Crystal, Space group, Case, Functional, Remark, Transition level above valence band (+1/0) [eV], Transition level below conduction band (+1/0) [eV]
rhombohedral Ba7Zr(BO3)6, R-3, "La_Ba center, crystallographic site 3a located at 0, 0, 0", hybrid DFT (HSE06), further charges may be stable, 4.95, 0.79